* FeAs2 in Pnnm, +1.5% [100] uniaxial strain: DFT-PBEsol longest As–neighbour distance in the first coordination sphere 2.525 Å, mean transverse strain ε_trans -0.405 %